DFT results

Formula & Symmetry & Theory & Result \\
\hline
trigonal Mg$_3$S$_2$Te & P3m1, #156 & GGA-PBE & cell volume 159.1 Å³; number of atoms in the cell 6 \\
orthorhombic NaSrBF$_4$SO$_4$ & Pmmn, #59 & HSE & cell volume (24 atoms) 330.0 Å³; volume per atom 13.75 Å³ \\
CaSnS2 & I41/amd & vdW-DF-cx & cell volume 375.7 Å³; number of atoms in the cell 16 \\
trigonal HfGa$_2$S$_4$Cl$_2$ & P$\bar{3}$m1, #164 & r2SCAN+rVV10 & cell volume (9 atoms) 209.0 Å³ \\
hexagonal MnB$_2$ (manganese diboride) & P6/mmm, #191 & GGA-PBEsol & cell volume 22.39 Å³; number of atoms in the cell 3 \\
tetragonal CoCeGeH & P4/nmm, #129 & SOGGA11 & cell volume 117.1 Å³; number of atoms in the cell 8 \\
monoclinic FeCuNa$_2$F$_6$ & P2$_1$/c, #14 & PBE+U & cell volume 251.4 Å³; number of formula units Z 2; volume per atom 12.57 Å³ \\
Cd2MgSTe2 & I-4m2 & PET-OMAD-S+D3(BJ) (machine-learned potential) & cell volume 352.9 Å³; number of formula units Z 2 \\
delafossite CrPdO$_2$ & - & revTPSS & cell volume (hexagonal axes) 132.4 Å³; number of formula units Z 3 \\
orthorhombic CuPdRuNb & Pmmm, #47 & r²SCAN & cell volume (Z = 1) 57.06 Å³ \\
monoclinic Cu$_2$BI$_5$ & C2, #5 & HSE06+D3 & cell volume (16 atoms) 461.4 Å³; volume per atom 28.84 Å³ \\
CaBi2S4 & Cmcm & PET-OMat-S (machine-learned potential) & cell volume (28 atoms) 718.7 Å³ \\
CrB-type niobium monoboride & - & SevenNet-0 (machine-learned potential) & cell volume 92.54 Å³; number of atoms in the cell 8; volume per atom 11.57 Å³ \\
rhombohedral Zr$_3$CoSe$_6$ & R$\bar{3}$, #148 & r²SCAN & cell volume (hexagonal axes, 30 atoms) 673.8 Å³ \\
tetragonal Ga$_2$PdBr$_4$Cl$_2$ & I4/mmm, #139 & PET-OMAD-S (machine-learned potential) & cell volume (18 atoms) 456.3 Å³; volume per atom 25.35 Å³ \\
monoclinic ScGa$_3$Y$_2$N$_6$ & C2, #5 & GGA-PBEsol & cell volume 275.1 Å³; number of formula units Z 2 \\
high cristobalite (silica) & - & GGA-PBEsol & cell volume (Z = 8) 411.3 Å³ \\
rhombohedral Mg$_2$BaLi$_2$Ge$_2$ & R$\bar{3}$m, #166 & GGA-PBEsol & cell volume (hexagonal axes, 21 atoms) 467.7 Å³; volume per atom 22.27 Å³ \\
rhombohedral NbSSe & R3m, #160 & optB88-vdW & cell volume (hexagonal axes, 18 atoms) 382.7 Å³; volume per atom 21.26 Å³ \\
cubic GaLi$_3$ & Fm$\bar{3}$m, #225 & PBE+D3 & cell volume 242.1 Å³; number of atoms in the cell 16 \\
Rb3Ba2PuO6 & C2/m & r2SCAN+U & cell volume 487.7 Å³; number of formula units Z 2; volume per atom 20.32 Å³ \\
elpasolite CLLB & - & RPBE & cell volume (Z = 4) 1616 Å³ \\
K2SnBr6 & P-4 & r2SCAN+rVV10 & cell volume (9 atoms) 347.6 Å³ \\
orthorhombic AlGaCu$_2$O$_4$ & Pmma, #51 & r2SCAN+D3(BJ)-ATM & cell volume 165.2 Å³; number of formula units Z 2; volume per atom 10.33 Å³ \\